r2SCAN+rVV10 run on MnHfSe₄ (space group #10), at 300 K finished: lattice thermal conductivity within one 100 nm grain (a) = 3.0 W/(m K), lattice thermal conductivity within one 100 nm grain (b) = 5.9 W/(m K), lattice thermal conductivity within one 100 nm grain (c) = 0.59 W/(m K)
r²SCAN run on Ba₂PtH₆ (space group #64), at 300 K finished: lattice thermal conductivity within one 100 nm grain (b) = 2.1 W/(m K), lattice thermal conductivity within one 100 nm grain (c) = 2.2 W/(m K)
r2SCAN+rVV10 run on NdTeCl (space group #129), at 300 K finished: lattice thermal conductivity within one 100 nm grain (a) = 3.9 W/(m K), lattice thermal conductivity within one 100 nm grain (b) = 3.9 W/(m K), lattice thermal conductivity within one 100 nm grain (c) = 2.6 W/(m K)
r²SCAN run on CaGe₄O₉ (space group #5), at 300 K finished: lattice thermal conductivity within one 100 nm grain (a) = 3.1 W/(m K), lattice thermal conductivity within one 100 nm grain (b) = 2.2 W/(m K), lattice thermal conductivity within one 100 nm grain (c) = 5.7 W/(m K)
r2SCAN+rVV10 run on Ca₃SnTe₄ (space group #123), at 300 K finished: lattice thermal conductivity within one 100 nm grain (a) = 3.4 W/(m K), lattice thermal conductivity within one 100 nm grain (b) = 3.4 W/(m K), lattice thermal conductivity within one 100 nm grain (c) = 1.9 W/(m K)
r²SCAN run on open-framework elemental silicon (Si24), at 600 K finished: lattice thermal conductivity within one 100 nm grain (a) = 20 W/(m K), lattice thermal conductivity within one 100 nm grain (b) = 13 W/(m K), lattice thermal conductivity within one 100 nm grain (c) = 6.1 W/(m K)
r²SCAN run on InGeNbO₆ (space group #102), at 600 K finished: lattice thermal conductivity within one 100 nm grain (a) = 4.5 W/(m K), lattice thermal conductivity within one 100 nm grain (b) = 4.5 W/(m K), lattice thermal conductivity within one 100 nm grain (c) = 4.2 W/(m K)
r2SCAN+U run on MnSi(BO3)2 (space group R-3), at 600 K finished: lattice thermal conductivity within one 100 nm grain (a) = 7.2 W/(m K), lattice thermal conductivity within one 100 nm grain (b) = 7.2 W/(m K), lattice thermal conductivity within one 100 nm grain (c) = 3.4 W/(m K)
r²SCAN run on SrGeS₂ (space group #6), at 600 K finished: lattice thermal conductivity within one 100 nm grain (a) = 1.0 W/(m K), lattice thermal conductivity within one 100 nm grain (b) = 1.4 W/(m K), lattice thermal conductivity within one 100 nm grain (c) = 1.1 W/(m K)
r²SCAN run on Al2(SeO3)3 (space group P63/m), at 300 K finished: lattice thermal conductivity within one 100 nm grain (a) = 1.9 W/(m K), lattice thermal conductivity within one 100 nm grain (b) = 1.9 W/(m K), lattice thermal conductivity within one 100 nm grain (c) = 7.8 W/(m K)
r²SCAN run on HP-potassium triborate (space group #15), at 300 K finished: lattice thermal conductivity within one 100 nm grain (a) = 2.4 W/(m K), lattice thermal conductivity within one 100 nm grain (b) = 2.6 W/(m K), lattice thermal conductivity within one 100 nm grain (c) = 3.3 W/(m K)
r²SCAN run on columbite-type magnesium metavanadate, at 600 K finished: lattice thermal conductivity within one 100 nm grain (a) = 2.4 W/(m K), lattice thermal conductivity within one 100 nm grain (b) = 2.1 W/(m K), lattice thermal conductivity within one 100 nm grain (c) = 3.9 W/(m K)
r2SCAN+rVV10 run on BaAl2SnS6 (space group C2/c), at 300 K finished: lattice thermal conductivity within one 100 nm grain (a) = 1.1 W/(m K), lattice thermal conductivity within one 100 nm grain (b) = 1.1 W/(m K), lattice thermal conductivity within one 100 nm grain (c) = 1.7 W/(m K)
r²SCAN run on MnV3S8 (space group P63mc), at 600 K finished: lattice thermal conductivity within one 100 nm grain (a) = 1.6 W/(m K), lattice thermal conductivity within one 100 nm grain (b) = 1.6 W/(m K), lattice thermal conductivity within one 100 nm grain (c) = 1.4 W/(m K)
r²SCAN run on MgPdF6 (space group R-3), at 300 K finished: lattice thermal conductivity within one 100 nm grain (a) = 6.4 W/(m K), lattice thermal conductivity within one 100 nm grain (b) = 6.4 W/(m K), lattice thermal conductivity within one 100 nm grain (c) = 8.8 W/(m K)